Computed values

| Compound | Space group | Functional | Computed band-gap energy [eV] |
|---|---|---|---|
| Rb2Li2PuO6 | R-3m | DFT (r2SCAN) | 0.66 |